Computed values

DFT-HSE06 predicts that a Si_i center in moganite (SiO2) (C2/c) has a transition level (2+/4+) above Ev of 1.36 eV, a transition level (2+/4+) below Ec of 6.41 eV, a transition level (0/2+) above Ev of 4.09 eV, a transition level (0/2+) below Ec of 3.68 eV, an acceptor level (-/0) above Ev of 5.50 eV and an acceptor level (-/0) below Ec of 2.27 eV.

r2SCAN+rVV10 gives KCu2S3 (Cmcm) a V/N of 20.3 Å³ per atom.

r2SCAN+rVV10 gives Cs2CaInSb2 (Ibam) an abs. cross section per particle volume (small sphere in water, 400–700 nm) of 11 μm²/μm³ and an abs. cross section per particle volume (small sphere in water, 700–1350 nm) of 4.9 μm²/μm³.

r2SCAN+rVV10 predicts that Sr5In2Bi6 (Pbam) has an average Bader charge of Sr of 1.38 e, an average Bader charge of In of 0.15 e and an average Bader charge of Bi of -1.20 e.

DFT-r2SCAN predicts that LaY4Rh5 (P4/mmm) has a Rh 4d PDOS per atom integrated over occupied states of 8.4 and a centroid of the occupied Rh 4d PDOS (EF = 0) of -2.35 eV.

DFT-r2SCAN gives BaAg2In5 (Immm) an imaginary part of the interband dielectric function at 3 eV of 11 and an imaginary part of the interband dielectric function at 5 eV of 2.8.

r2SCAN+rVV10 predicts that C14H23NOSi (P-1) has a C44 of 3.7 GPa, a C55 of 7.4 GPa, a C66 of 5.1 GPa, a C14 of -0.1 GPa, a C15 of 0.7 GPa and a C16 of 0.0 GPa.

r2SCAN+rVV10 predicts that a film of cubic dysprosium dihydride (111) on hexagonal aluminum nitride (10-10) (remark: this method failed a lab check: work of separation) has a work of separation W_sep of 1.67 J/m^2.

DFT-r2SCAN gives a statistically disordered mixed crystal of Sr1.5Ba0.5ZnWO6 (Fm-3m) (remark: The cell didn't keep the structure that is given, since the atoms of one kind of site moved 0.25 Å together, so its values are those of a distorted form) a V/N of 12.7 Å³ per atom.

r2SCAN+rVV10 gives Ba2Sb (I4/mmm) a volumetric mass density of 4.70 g cm⁻³, an energy relative to competing phases of 62 meV atom⁻¹, an E_coh of 3.48 eV per atom and a DOS at the Fermi level of 0.34 per eV per atom. As measured, Ba2Sb (I4/mmm) has a density of 5.23 g/cm³ (La2Sb type, X-ray diffraction).

r2SCAN+rVV10 gives Cs3Ac3ThSe8 (R-3m) a √⟨u_c²⟩ of Se at 298 K of 0.119 Å and a square root of the mean-square displacement (MSD) of Se along an axis normal to c at 298 K of 0.111 Å.

DFT-r2SCAN predicts that Rb2PbUO6 (Fm-3m) has an electron effective mass of 3.70 mₑ.

r2SCAN with HSE06 band edges predicts that a F_O center in Rb2In2(Te4O10)(TeO3)2 (P-1) (most favourable growth environment for this defect, position 2i, (x, y, z) = (0.27, 0.89, 0.15)) (remark: further charges may be stable) has a formation energy in the +1 charge state with the Fermi level at the valence band maximum of -1.70 eV, a formation energy in the 0 charge state with the Fermi level at the valence band maximum of 1.42 eV and a formation energy in the -1 charge state with the Fermi level at the valence band maximum of 4.53 eV.

DFT-r2SCAN gives Ti3IrN (Cmcm) a real dielectric function ε1(633 nm) of 4.1 and an absorptive part ε2 of the complex permittivity for 633 nm light of 21.

DFT-r2SCAN gives CaAg4MgO4 (C2) a calculated energy gap of 1.31 eV.

DFT-r2SCAN gives LaInGa (P3m1) a 5d-projected local density of states at the Fermi level per eV per lanthanum atom of 0.90, a 4f-projected local density of states at the Fermi level per eV per lanthanum atom of 0.064, a 5s-projected local density of states at the Fermi level per eV per indium atom of 0.011, a 5p-projected local density of states at the Fermi level per eV per indium atom of 0.23, a 4s-projected local density of states at the Fermi level per eV per gallium atom of 0.013 and a 4p-projected local density of states at the Fermi level per eV per gallium atom of 0.21.

DFT-r2SCAN gives LaPd2SnSb (P4/nmm) an imaginary part of the interband dielectric function at 3 eV of 10 and an imaginary part of the interband dielectric function at 5 eV of 7.5.

DFT-r2SCAN gives rock-salt TiN (Fm-3m) a formation energy of -1.94 eV per atom. In the lab, TiN (Fm-3m) shows a formation enthalpy of -336.4 kJ/mol (298 K, nonstoichiometric compound).

r2SCAN+rVV10 with HSE06 band edges predicts that the tetragonal InGaP2(100) [zincblende (110)]/tetragonal Ba2ZrO4(001) heterojunction has an Ev(InGaP2) - Ev(Ba2ZrO4) of 1.54 eV and an Ec(InGaP2) - Ec(Ba2ZrO4) of -1.29 eV.

DFT-r2SCAN gives Mg3Ni2Sn2 (R-3m) an intensity reflection coefficient at 450 nm of 52 %, an intensity reflection coefficient at 550 nm of 56 %, an intensity reflection coefficient at 633 nm of 55 % and an intensity reflection coefficient at 650 nm of 56 %.

DFT-r2SCAN gives Sr2AgSn6 (Amm2) a ħω_p of 4.58 eV, an rms Fermi velocity ⟨v_F²⟩^(1/2) of 8.26 ×10⁵ m/s, a ρ·λ of 21.2 ×10⁻¹⁶ Ω m², an ωp,min of 1.50 eV, an ωp,max of 5.70 eV and a figure of merit ρλ along the optimal transport axis of 13.7 ×10⁻¹⁶ Ω m².

DFT-r2SCAN gives SrSnS3 (Pnma) (remark: doubtful) a static k value of 27.8.

r2SCAN+rVV10 with HSE06 band edges predicts that a Te_Zn center in MgZnTe2 (I-42d) has a 0–0 transition energy for hole capture starting from charge state -1 of 1.64 eV, a reorganization energy for hole capture by the q = -1 defect of 0.83 eV, a mean phonon energy Eph for capture of a hole by the -1 charge state of 11 meV, a S (Huang–Rhys, lower bound) for h⁺ capture at q = -1 of 74.1, a classical activation energy for non-radiative capture of a hole by the defect with charge -1 of 0.20 eV and a PL band maximum ħω_max for radiative capture of a VBM hole in charge state -1 of 0.81 eV.

DFT-PBEsol predicts that MgCd2ZnSe4 (P1) has a formation energy of -0.74 eV per atom.